Simulation summary

Ca2PdGe3 (space group P6/mmm) was studied in DFT-r2SCAN, where its ħω_p,a equals 3.0 eV and its plasma frequency ω<sub>p</sub> along c equals 4.0 eV.
Within DFT-PBEsol, an Y<sub>2</sub>Pd<sub>4</sub>Sn(10-11) slab (space group R-3m) (11.6 Å thin film) is found to have a mean density of states in a window of roughly ±0.2 eV centred on E<sub>F</sub> of 0.536 states/eV per atom.
Within DFT-r2SCAN, Ag2MgSnS4 (space group I-4) is found to have a fixed-lattice el-ph contribution to dE_g/dT at 300 K of -0.28 meV/K, a zero-point vibrational correction to the bandgap without lattice expansion of -92 meV and a vibrational correction to the static bandgap at 300 K without lattice expansion of -135 meV.
CuBr(110) on an AlGaN<sub>2</sub>(100) [wurtzite (11-20)] substrate was studied in r²SCAN+rVV10, where its interfacial work of separation equals 0.88 J m-2, its minimum atom–atom distance between film and substrate equals 1.92 Å and its interfacial dipole equals -0.06 eV.
Within DFT-r2SCAN, Rh<sub>3</sub>PdGa<sub>2</sub> (space group Pmc2<sub>1</sub>) is found to have an intensity reflection coefficient at 450 nm of 57 %, an intensity reflection coefficient at 550 nm of 65 %, an intensity reflection coefficient at 633 nm of 67 % and an intensity reflection coefficient at 650 nm of 66 %.
Dilute O at the N position (ON) in Ti<sub>3</sub>ZnN (space group Pm-3m) was studied in DFT-r2SCAN, where its enthalpy of solution at saturation equals 0.29 eV and its solute-induced volume change equals -0.5 Å³ per solute atom.
Within MACE-MPA-0 (machine-learned potential), a neutral Pt-on-Pd antisite defect (PtPd) (site 2 of 7) in PtPd<sub>14</sub>Bi (space group Amm2) (vs. pure elements, 32 atoms/cell) is found to have a formation energy E<sub>f</sub> of 0.00 eV.
Hf<sub>6</sub>WO<sub>6</sub>N<sub>6</sub> (space group R-3) was studied in DFT-r2SCAN, where its V/N equals 11.6 Å3/atom.